Simulation summary

La2Mg4FeRh (Amm2) / r2SCAN / largest spin moment within a sphere 2.75 μB